Crystal	Space group	Case	Functional	Result
BrHIRb	Pm	-	r2SCAN+rVV10	average atomic basin volume of rubidium from Bader analysis 29.5 Å^3; average atomic basin volume of hydrogen from Bader analysis 4.7 Å^3; average atomic basin volume of iodine from Bader analysis 55.2 Å^3; average atomic basin volume of bromine from Bader analysis 42.1 Å^3
CaLaMgZn	P4mm	-	DFT-r2SCAN	EFG tensor eigenvalue Vzz for Zn -0.72 ×10²¹ V/m²; electric field gradient asymmetry η at the zinc nucleus 0.00; Zn NQCC (absolute value) 2.13 MHz; position of the highest-frequency peak in the zinc NQR spectrum 0.638 MHz
Y5Sn2Sb2	Cmce	-	DFT-r2SCAN	magnetic ordering (Curie) temperature 74 K; magnetic transition temperature (MFA) 89 K; Weiss constant θ 88 K; spin wave (SW) bandwidth WSW 309 meV
AgAu₂In₂Sn	P4̄m2	biaxially strained by -2.25% in the (001) plane	DFT-r2SCAN	lowest q = 0 optical phonon frequency ν_opt (minus sign if imaginary) 38.62 1/cm
C₄N₃Zr₈	C2/m	-	DFT-r2SCAN	bulk modulus K 221 GPa
CsH₅N₂	Pnma	C replacing N, multiplicity 4, Wyckoff letter c, fractional position 0.49, 0.25, 0.74	r2SCAN with HSE06 band edges	E(0/-) - E_VBM 1.91 eV; E_CBM - E(0/-) 2.02 eV
ZrPdPtZn	I-4m2	-	DFT-r2SCAN	intensity reflection coefficient at 450 nm 50 %; intensity reflection coefficient at 550 nm 52 %; intensity reflection coefficient at 633 nm 52 %; intensity reflection coefficient at 650 nm 52 %
LiNa₃O₆Pt₂	C2/m	-	DFT-r2SCAN	distance to the convex hull 0.0 meV per atom; E_coh 4.17 eV/atom; mass density 7.28 g/cm³; heat of formation with spin-orbit effects included -1.413 eV/atom
CdCuSb₂	Amm2	at the lattice parameters of AuCuSb₂	r2SCAN+SOC	D(E) averaged from about 0.2 eV below to about 0.2 eV above EF 0.306 states/eV per atom; average Fermi velocity 10.51 10⁵ m/s
α-quartz-type iron phosphate	-	-	r2SCAN+U	distance between the nearest phosphorus and oxygen atoms 1.53 Å; distance between the nearest iron and oxygen atoms 1.86 Å
BaCuGe	C2/m	-	DFT-r2SCAN	mass density 5.70 g/cm³; E_coh 3.72 eV/atom; N(EF) 0.56 per eV per atom
FeS₄Sc₂	Fd3̄m	-	DFT-r2SCAN	density-of-states mass of conduction electrons 1.1 m_e; effective density of states in the conduction band at 300 K 2.9e+19 cm^-3; gap to the next-higher conduction band in the same spin channel 0.20 eV; mh* 1.9 m_e; valence band DOS mass 1.8 m_e; valence band effective density of states Nv at 300 K 6.3e+19 cm^-3
beta-silicon nitride	-	Ce replacing Si	DFT-HSE06	zero-phonon line (ZPL) for hole capture at q = -1 3.05 eV; relaxation energy E_rel (hole capture, initial charge -1) 0.73 eV; mean energy of the phonons coupled to hole capture by a centre of charge -1 101 meV; HR factor S, lower limit (h⁺ capture, charge state -1) 7.2; classical barrier ΔEb for non-radiative hole capture in the -1 charge state 1.85 eV; emission peak energy for radiative hole capture in charge state -1 2.32 eV
Ba₃NbO₆	P1	start: r²SCAN	G0W0@r2SCAN	Eg (G0W0/r2SCAN) 2.57 eV; minimum spin-conserving direct band gap (r2SCAN+G0W0) 2.59 eV; energy separation between spin-up and spin-down conduction band edges from one-shot GW on r2SCAN 2.72 eV; valence band edge spin splitting (G0W0 on r2SCAN) 0.11 eV
Au₆CeSi₂	P4/mmm	-	SevenNet-l3i5 (machine-learned potential)	elastic modulus C44 10.28 GPa; VRH Poisson's ratio 0.450; longitudinal sound velocity vl (polycrystalline) 2.915 km s⁻¹; polycrystalline shear wave velocity 0.880 km s⁻¹; θD^el 112.4 K
Zr2AlAs	Amm2	-	DFT-r2SCAN	elastic tensor component C44 66.0 GPa; elastic tensor component C55 60.9 GPa; elastic tensor component C66 129 GPa